| Crystal | Space group | Theory | Remark | Alloy formation enthalpy from the R-3m parent compounds YCuO2 and LaCuO2 [meV per atom] |
|---|---|---|---|---|
| Cu3Y2LaO6 | No. 12 | PBEsol+U | doubtful: it includes the strain energy of another functional's geometry | 10.25 |